According to r²SCAN+rVV10, platinum(IV) fluoride [Cmce] has a mean net atomic charge of Pt from Bader analysis of 2.05 e and a mean net atomic charge of F from Bader analysis of -0.51 e. According to r²SCAN, CrFeNi2 [P4/mmm] has a mean net atomic charge of Cr from Bader analysis of 0.58 e, a mean net atomic charge of Fe from Bader analysis of 0.31 e and a mean net atomic charge of Ni from Bader analysis of -0.45 e. At the r²SCAN level, Ca3Cd(CO3)4 [R32] shows a mean net atomic charge of Ca from Bader analysis of 1.66 e, a mean net atomic charge of Cd from Bader analysis of 1.44 e, a mean net atomic charge of C from Bader analysis of 2.37 e and a mean net atomic charge of O from Bader analysis of -1.33 e. According to r²SCAN, K3Al2(AsO4)3 [Pna21] has a mean net atomic charge of K from Bader analysis of 0.89 e, a mean net atomic charge of Al from Bader analysis of 2.58 e, a mean net atomic charge of As from Bader analysis of 2.85 e and a mean net atomic charge of O from Bader analysis of -1.37 e. At the r²SCAN+rVV10 level, CsHS3 [P21] shows a mean net atomic charge of Cs from Bader analysis of 0.82 e, a mean net atomic charge of H from Bader analysis of 0.12 e and a mean net atomic charge of S from Bader analysis of -0.32 e. According to r²SCAN, Ce2PdSi3 [P6/mmm] has a mean net atomic charge of Ce from Bader analysis of 1.50 e, a mean net atomic charge of Pd from Bader analysis of -1.17 e and a mean net atomic charge of Si from Bader analysis of -0.61 e. At the r²SCAN level, Mg4NiPd2 [R-3m] shows a mean net atomic charge of Mg from Bader analysis of 1.52 e, a mean net atomic charge of Ni from Bader analysis of -1.13 e and a mean net atomic charge of Pd from Bader analysis of -2.47 e. At the r²SCAN level, ScFe2GaC [Cmcm] shows a mean net atomic charge of Sc from Bader analysis of 1.72 e, a mean net atomic charge of Fe from Bader analysis of 0.14 e, a mean net atomic charge of Ga from Bader analysis of -0.44 e and a mean net atomic charge of C from Bader analysis of -1.56 e. According to r²SCAN, LaYPd2Ga2 [P-3m1] has a mean net atomic charge of La from Bader analysis of 1.53 e, a mean net atomic charge of Y from Bader analysis of 1.68 e, a mean net atomic charge of Pd from Bader analysis of -1.26 e and a mean net atomic charge of Ga from Bader analysis of -0.35 e. At the r²SCAN level, BaMnRuAs2 [I-4m2] shows a mean net atomic charge of Ba from Bader analysis of 1.31 e, a mean net atomic charge of Mn from Bader analysis of 0.75 e, a mean net atomic charge of Ru from Bader analysis of -0.25 e and a mean net atomic charge of As from Bader analysis of -0.90 e. According to r²SCAN, Ni6RhCu [Fmmm] has a mean net atomic charge of Ni from Bader analysis of 0.04 e, a mean net atomic charge of Rh from Bader analysis of -0.34 e and a mean net atomic charge of Cu from Bader analysis of 0.08 e. According to r²SCAN, CeCrOS2 [C2/m] has a mean net atomic charge of Ce from Bader analysis of 2.04 e, a mean net atomic charge of Cr from Bader analysis of 1.46 e, a mean net atomic charge of O from Bader analysis of -1.29 e and a mean net atomic charge of S from Bader analysis of -1.10 e. At the r²SCAN+U level, YbCrTeO6 [P-31c] shows a mean net atomic charge of Yb from Bader analysis of 2.25 e, a mean net atomic charge of Cr from Bader analysis of 1.90 e, a mean net atomic charge of Te from Bader analysis of 3.43 e and a mean net atomic charge of O from Bader analysis of -1.26 e. At the r²SCAN+U+rVV10 level, FeAuBr4 [P-42c] shows a mean net atomic charge of Fe from Bader analysis of 1.39 e, a mean net atomic charge of Au from Bader analysis of 0.29 e and a mean net atomic charge of Br from Bader analysis of -0.42 e. At the r²SCAN+rVV10 level, CsLa2AgS4 [Cmcm] shows a mean net atomic charge of Cs from Bader analysis of 0.80 e, a mean net atomic charge of Ag from Bader analysis of 0.29 e, a mean net atomic charge of La from Bader analysis of 1.91 e and a mean net atomic charge of S from Bader analysis of -1.23 e. At the r²SCAN+rVV10 level, Cs6SI4 [R-3c] shows a mean net atomic charge of Cs from Bader analysis of 0.79 e, a mean net atomic charge of S from Bader analysis of -1.45 e and a mean net atomic charge of I from Bader analysis of -0.82 e. At the r²SCAN level, ScZr3Pd4 [I4/mmm] shows a mean net atomic charge of Sc from Bader analysis of 1.59 e, a mean net atomic charge of Zr from Bader analysis of 1.48 e and a mean net atomic charge of Pd from Bader analysis of -1.51 e. At the r²SCAN level, YBi7Ti6O24 [P1] shows a mean net atomic charge of Y from Bader analysis of 2.26 e, a mean net atomic charge of Bi from Bader analysis of 1.99 e, a mean net atomic charge of Ti from Bader analysis of 2.31 e and a mean net atomic charge of O from Bader analysis of -1.25 e. At the r²SCAN level, MgNi2P [Pnma] shows a mean net atomic charge of Mg from Bader analysis of 1.63 e, a mean net atomic charge of Ni from Bader analysis of -0.35 e and a mean net atomic charge of P from Bader analysis of -0.94 e. At the r²SCAN+rVV10 level, C20H17NO2 [P1] shows a mean net atomic charge of C from Bader analysis of 0.14 e, a mean net atomic charge of H from Bader analysis of 0.05 e, a mean net atomic charge of O from Bader analysis of -1.14 e and a mean net atomic charge of N from Bader analysis of -1.27 e. According to r²SCAN, ScNbIr2Bi2 [Pmn21] has a mean net atomic charge of Sc from Bader analysis of 1.59 e, a mean net atomic charge of Nb from Bader analysis of 1.39 e, a mean net atomic charge of Ir from Bader analysis of -1.55 e and a mean net atomic charge of Bi from Bader analysis of 0.06 e. At the r²SCAN level, PtSO4 [P42/m] shows a mean net atomic charge of Pt from Bader analysis of 1.04 e, a mean net atomic charge of S from Bader analysis of 4.03 e and a mean net atomic charge of O from Bader analysis of -1.27 e. At the r²SCAN+rVV10 level, C35H33NO4S [P1] shows a mean net atomic charge of C from Bader analysis of 0.04 e, a mean net atomic charge of H from Bader analysis of 0.06 e, a mean net atomic charge of O from Bader analysis of -1.29 e, a mean net atomic charge of N from Bader analysis of -1.40 e and a mean net atomic charge of S from Bader analysis of 3.17 e. According to r²SCAN+rVV10, C24H24MnN6O4 [P-1] has a mean net atomic charge of N from Bader analysis of -0.98 e, a mean net atomic charge of H from Bader analysis of 0.06 e, a mean net atomic charge of Mn from Bader analysis of 1.60 e, a mean net atomic charge of C from Bader analysis of 0.33 e and a mean net atomic charge of O from Bader analysis of -1.29 e.